The (10-14) face of NdPaC₂ (space group R-3m, No. 166) (sites: 1) was studied in RPA, on RPBE's structures, where its RPA adsorption energy of N equals -0.94 eV.